DFT results

We ran DFT-r2SCAN on the yttrium iridium indium carbide Y2IrInC [No. 123] and found that its N(EF) with SOC is 0.45 per eV per atom.

We ran DFT-r2SCAN on Y8CoSn2 [C2/m] and found that its N(EF) with SOC is 0.53 per eV per atom.

We ran DFT-r2SCAN on ZrPd6Au intermetallic [No. 123] and found that its N(EF) with SOC is 0.53 per eV per atom.

We ran r2SCAN+rVV10 on Y5AsTe5 [No. 12] and found that its N(EF) with SOC is 0.33 per eV per atom.

We ran r2SCAN+rVV10 on the bismuth indium tin telluride BiInSn2Te4 [No. 119] and found that its N(EF) with SOC is 0.07 per eV per atom.

When Fe2TaIn intermetallic [No. 225] is calculated with DFT-r2SCAN, the N(EF) with SOC is 0.37 per eV per atom.

When Gd3Pt2In3 intermetallic [No. 189] is calculated with DFT-r2SCAN, the N(EF) with SOC is 0.56 per eV per atom.

We ran DFT-r2SCAN on LaHfIr intermetallic [No. 129] and found that its N(EF) with SOC is 1.10 per eV per atom and its cohesive energy with SOC is 6.20 eV atom⁻¹.